First-principles data

indium telluride (In$_5$Te$_3$) (Cmcm) / r²SCAN+rVV10 / calculated density: 6.71 g/cm³
SrNb$_2$ intermetallic (P2$_1$/m) / r²SCAN / calculated density: 4.92 g/cm³ / decomposition energy (negative if stable): 75 meV atom⁻¹ / cohesive energy: 4.81 eV/atom / electronic DOS g(E$_F$): 1.10 per eV per atom
B$_6$N$_4$O$_3$ (P6$_3$/m) / r²SCAN / calculated density: 2.26 g/cm³ / decomposition energy (negative if stable): 34 meV atom⁻¹ / cohesive energy: 6.78 eV/atom
Ag$_2$GePbS$_4$ (Ama2) / r²SCAN / calculated density: 5.68 g/cm³ / decomposition energy (negative if stable): -1 meV atom⁻¹ / cohesive energy: 3.44 eV/atom
strontium lanthanum niobium oxide (SrLaNbO$_5$) (P2$_1$/c), spin-restricted / r²SCAN / calculated density: 5.39 g/cm³ / cohesive energy: 6.60 eV/atom
GeO$_6$W$_2$ (P2$_1$/c) / r²SCAN+rVV10 / calculated density: 9.48 g/cm³ / decomposition energy (negative if stable): 46 meV atom⁻¹ / cohesive energy: 6.26 eV/atom
Nb2GaC MAX phase (P63/mmc) / r²SCAN / calculated density: 7.69 g/cm³ / decomposition energy (negative if stable): -16 meV atom⁻¹ / cohesive energy: 6.43 eV/atom / electronic DOS g(E$_F$): 0.43 per eV per atom [experiment: density 7.73 g/cm³]
CuCo$_3$Au$_3$In$_3$ intermetallic (P3m1) / GGA-PBEsol / calculated density: 11.77 g/cm³ / average nearest-neighbor distance ⟨d$_{NN}$⟩: 2.576 Å / lattice parameter a: 4.251 Å / cell parameter along the c axis: 10.60 Å / average Co-site bond length (11 nearest neighbors): 2.695 Å
rutile-type CrO$_2$ / r²SCAN / calculated density: 4.94 g/cm³ / decomposition energy (negative if stable): -25 meV atom⁻¹ / cohesive energy: 5.24 eV/atom / electronic DOS g(E$_F$): 0.14 per eV per atom [experiment: density 4.89 g/cm³ (rutile, X-ray density), cohesive energy 5.16 eV per atom]
manganese iron silicide (MnFeSi$_2$) (P2$_1$) / r²SCAN / calculated density: 6.11 g/cm³ / decomposition energy (negative if stable): 37 meV atom⁻¹ / cohesive energy: 4.60 eV/atom / electronic DOS g(E$_F$): 0.50 per eV per atom
LaCu2O4 (Cmmm) / r²SCAN / calculated density: 5.85 g/cm³ / decomposition energy (negative if stable): 45 meV atom⁻¹ / cohesive energy: 5.10 eV/atom / electronic DOS g(E$_F$): 0.28 per eV per atom
AgNi$_2$O$_6$Se (P1) / r²SCAN+U / calculated density: 6.27 g/cm³ / decomposition energy (negative if stable): 116 meV atom⁻¹
erbium antimonide (ErSb) (Pm-3m) / r²SCAN+rVV10 (remark: elastically unstable) / calculated density: 9.18 g/cm³
scandium copper zinc silicide (Sc$_3$CuZn$_3$Si$_2$) (P-62m) / r²SCAN / calculated density: 5.149 g/cm³ / average nearest-neighbor distance ⟨d$_{NN}$⟩: 2.580 Å / lattice parameter a: 6.439 Å / cell parameter along the c axis: 4.048 Å / average Cu-site bond length (9 nearest neighbors): 2.602 Å
amorphous Si58Zr23B19 oxide / r²SCAN+rVV10 (remark: a learned potential made the glass) / mass density (ρ): 2.843 g/cm³ / Young's modulus E: 60.0 GPa / mean number of nearest neighbours around a cation: 4.18 / mean bond distance: 1.717 Å / formation energy per atom (E$_{form}$): -3.03 eV/atom
InAlNbSe5 (P1) / r²SCAN+rVV10 / calculated density: 5.21 g/cm³ / decomposition energy (negative if stable): 56 meV atom⁻¹ / cohesive energy: 4.19 eV/atom